Simulation summary

| formula | space group | system | functional | remark | result |
|---|---|---|---|---|---|
| Y2Fe3Ni | R-3m | - | r2SCAN meta-GGA | - | density of states at the Fermi level 0.71 per eV per atom |
| film of a-Sc0.8Mg0.2O1.4 on GaN | - | - | dielectric-dependent PBE0 | a learned potential made the glass | theoretical band gap of the dielectric 5.965 eV |
| Sr2ZnHfS5 | Cmc21 | - | r2SCAN shifted to the HSE06 gap | - | a-axis refractive index at 589 nm 2.68; b-axis refractive index at 589 nm 2.57; refractive index along the c axis at 589 nm 2.49 |
| Sr2IrZn2 | C2/m | - | r2SCAN meta-GGA | - | optical absorption per unit volume of a small spherical particle in water between 400 and 700 nm 21 μm²/μm³; optical absorption per unit volume of a small spherical particle in water between 700 and 1350 nm 7.5 μm²/μm³ |
| SnSb4O12 | Pbcn | - | r2SCAN meta-GGA | - | bulk modulus K 33 GPa |
| ThRhBi | F-43m | - | r2SCAN+rVV10 | - | enthalpy of formation -0.96 eV/atom |
| HfTiSe4 | C2/m | 2D form, layer number N = 1 | optPBE-vdW | - | density of states N(E) averaged over approximately E_F ± 0.2 eV 0.199 states/eV per atom |
| KPH | P1 | +1.5% uniaxial strain along [100] | vdW-DF2 | doubtful | hole conductivity effective mass (directional harmonic mean) 2.400 mₑ |
| thallium hexafluoroantimonate | R-3m | - | DFT (PBEsol) | without LO-TO splitting | maximum zone-center phonon frequency (no LO-TO splitting) 605 cm-1 |
| Y2TiAlN | P4/mmm | - | r2SCAN meta-GGA | - | density of states at the Fermi level 0.36 per eV per atom |
| InGa5AlAs7 | R3m | - | r2SCAN meta-GGA | - | lowest zone-centre optic mode frequency (negative when imaginary) 33.71 cm-1; directionally averaged lattice thermal conductivity κ_L at 300 K 22.04 W/m-K; in-plane (⊥ c) lattice thermal conductivity at 300 K 25.69 W/m-K; phonon thermal conductivity along the c-axis at 300 K 14.75 W/m-K; mean phonon thermal conductivity κ_ph at 300 K, excluding phonon-isotope scattering 22.36 W/m-K |
| AgCrO3F | C2/m | - | r2SCAN meta-GGA | - | electron effective mass at 4° from the c axis 2.7 mₑ; effective mass of electrons along the crystallographic b axis 6.9 mₑ; conduction-band effective mass 4° off the bc-plane normal 10 mₑ |
| CeH2CP2O6 | C2/m | - | r2SCAN+SOC | - | valence-band spin-splitting energy 0.00 meV; valence-band spin-splitting constant 0.00 eV Å; spin splitting of the conduction band 0.00 meV; coefficient α of the linear-in-k spin splitting in the conduction band 0.00 eV Å |
| ZrAu2Al | P6_3/mmc | - | SOGGA | - | lowest zone-centre optic mode frequency (negative when imaginary) 65.55 cm-1 |
| Ga2Al3As5 | Cm | - | HSE06 hybrid DFT | - | a-axis lattice constant 13.31 Å; cell parameter along the b axis 4.015 Å; cell length c 9.829 Å; density ρ 4.324 g/cm³; mean nearest-neighbor separation 2.456 Å; β angle of the conventional unit cell 119.5 degrees |
| TbBi2O4I | P4/mmm | at 600 K | r2SCAN meta-GGA | - | frequency at 50% cumulative lattice thermal conductivity 62 cm-1; frequency at 90% cumulative lattice thermal conductivity 303 cm-1 |
| LiLuS2 | R-3m | - | HSE06+BSE | doubtful | binding energy of the lowest zero-momentum exciton 0.410 eV; spectral position of the lowest-energy bright exciton 3.735 eV; real part of the complex refractive index at 589 nm with excitonic effects 2.621 |
| NH4RbCd2F6 | Pmn21 | - | r2SCAN+rVV10 | - | density ρ 4.39 g/cm³; signed distance to the hull of all other phases (positive above) 0 meV atom⁻¹; cohesive energy per atom 3.57 eV/atom |
| Pb2NiWO6 | Pnma | temperature: 300 | r2SCAN+U | without scattering by spins | maximum directional κ_L at 300 K from the r2SCAN+U phonon Boltzmann transport equation 1.49 W/m-K; average lattice thermal conductivity of the isotopically pure crystal at 300 K (BTE, r2SCAN+U) 1.21 W/m-K; lattice thermal conductivity along the a axis at 300 K from the Boltzmann transport equation with r2SCAN+U 0.90 W/m-K; lattice contribution to the thermal conductivity along b at 300 K (Peierls–Boltzmann equation, r2SCAN with a Hubbard U correction) 1.49 W/m-K; lattice thermal conductivity along the c axis at 300 K (BTE, r2SCAN+U) 1.21 W/m-K |
| MgLa on Ge(110) | - | - | r2SCAN with HSE06 band edges | this method failed its lab check | n-type Schottky barrier 0.54 eV |
| TiZr2Si2 | P4/mbm | - | DFT (PBEsol) | without LO-TO splitting | maximum zone-center phonon frequency (no LO-TO splitting) 429 cm-1 |
| PbSiF6 | R-3m | - | r2SCAN shifted to the HSE06 gap+SOC | - | n_⊥c (λ = 589 nm) 1.63; refractive index along the c axis at 589 nm 1.67 |
| Th3OsIrGa2 | Imm2 | - | r2SCAN meta-GGA | - | shear modulus 40 GPa; Young modulus 107 GPa |
| α-silicon nitride | P31c | substitutional vanadium impurity at the silicon site, Wyckoff position 6c at (0.08, 0.51, 0) | HSE06 hybrid DFT | - | emission FWHM at 300 K for electron capture in charge state 0 0.71 eV |